Compound & Space group & Case & Theory & Remark & Result \\
\hline
ZrSSe/WSeTe heterobilayer & - & - & r2SCAN+rVV10 with HSE06 band edges & unreliable, as it has next to no gap; this method failed a lab check: barrier for holes & VBO (WSeTe relative to ZrSSe) 1.26 eV \\
CaPd2GeSi & P4/nmm, no. 129 & neutral Vac_Ca, 30-atom supercell & optB88-vdW & - & electronic density of states near the Fermi level (within about 0.4 eV) 0.500 states/eV per atom \\